Calculated properties

Formula  Space group  Functional  Remark  Total magnetic moment [μB/formula unit]
cubic cobalt germanide (CoGe)  Pm-3m  r2SCAN+rVV10  -  0.92
monoclinic CsAgSe2O8  C2/m  r2SCAN meta-GGA  -  0.00
monoclinic MnBa15O4F24  Cm  PBE0  the magnetic order is undecided  5.00
PdP4F12  I-43m  r2SCAN+rVV10  -  0.00
monoclinic hafnium vanadium selenide (HfVSe4)  P2/m  PBE+D3(BJ)  -  1.15
BeGaBO4  I212121  r2SCAN meta-GGA  -  0.00
monoclinic silver palladium sulfide (Ag2Pd3S4)  P2_1/c  r2SCAN meta-GGA  -  0.00
CsCo2Se2  I4/mmm  DFT (PBEsol)  other calculations of this phase find no net moment  1.73
triclinic magnesium vanadium oxide (MgV2O6)  P-1  r2SCAN+U  -  0.00
monoclinic lanthanum titanium oxide (La3Ti4O12)  Pm  DFT (PBE)  -  0.00
triclinic Ga2MgSiO6  P-1  r2SCAN meta-GGA  -  0.00
hexagonal thorium osmium iodide (ThOsI)  P6_3/mmc  r2SCAN+rVV10  the magnetic order is undecided  0.56